We ran DFT (r2SCAN) on orthorhombic Hf3AgC (Cmcm, no. 63) and found that its energy above hull is 36 meV/atom, its cohesive energy is 6.40 eV/atom, its states at Fermi level is 0.50 per eV per atom, its unenhanced Sommerfeld coefficient is 5.90 mJ/(mol K²), its density is 12.42 g/cm³ and its formation energy with spin-orbit coupling is -0.485 eV/atom.
We ran DFT (r2SCAN) on tetragonal WPd6Al (P4/mmm, no. 123) and found that its energy above hull is 73 meV/atom, its cohesive energy is 4.82 eV/atom, its states at Fermi level is 0.53 per eV per atom, its unenhanced Sommerfeld coefficient is 10.00 mJ/(mol K²), its density is 12 g/cm³ and its formation energy with spin-orbit coupling is -0.298 eV/atom.
We ran DFT (r2SCAN) on monoclinic Sr3AuZn3 (C2/m, no. 12) and found that its energy above hull is 30 meV/atom, its cohesive energy is 2.26 eV/atom, its states at Fermi level is 0.69 per eV per atom, its unenhanced Sommerfeld coefficient is 11.41 mJ/(mol K²), its density is 5.45 g/cm³ and its formation energy with spin-orbit coupling is -0.381 eV/atom.
We ran DFT (r2SCAN) on tetragonal V3FePd12 (P4/mmm, no. 123) and found that its energy above hull is 3 meV/atom, its cohesive energy is 4.49 eV/atom, its states at Fermi level is 0.50 per eV per atom, its unenhanced Sommerfeld coefficient is 19.0 mJ/(mol K²) and its density is 10.61 g/cm³.
We ran DFT (r2SCAN) on cubic Li2CdSn (F-43m, no. 216) and found that its energy above hull is 0.0 meV/atom, its cohesive energy is 2.23 eV/atom, its states at Fermi level is 0.04 per eV per atom, its unenhanced Sommerfeld coefficient is 0.32 mJ/(mol K²), its density is 5.25 g/cm³ and its formation energy with spin-orbit coupling is -0.363 eV/atom.
We ran DFT (r2SCAN) on tetragonal HoMn2Si2 (I4/mmm, no. 139) and found that its energy above hull is 0.0 meV/atom, its states at Fermi level is 0.37 per eV per atom, its unenhanced Sommerfeld coefficient is 4.40 mJ/(mol K²), its density is 7.05 g/cm³ and its net moment without 4f moments is 0.00 μB per formula unit.
We ran DFT (r2SCAN) on tetragonal LaPd2Sn2 (P4/nmm, no. 129) and found that its energy above hull is 0.0 meV/atom, its cohesive energy is 4.59 eV/atom, its states at Fermi level is 0.53 per eV per atom, its unenhanced Sommerfeld coefficient is 6.25 mJ/(mol K²), its density is 8.59 g/cm³ and its formation energy with spin-orbit coupling is -0.860 eV/atom.
When hexagonal Hf4CuInN2 (P-6m2, no. 187) is calculated with DFT (r2SCAN), the energy above hull is 89 meV/atom, the cohesive energy is 6.19 eV/atom, the states at Fermi level is 0.40 per eV per atom, the unenhanced Sommerfeld coefficient is 7.52 mJ/(mol K²), the density is 12.07 g/cm³ and the formation energy with spin-orbit coupling is -1.030 eV/atom.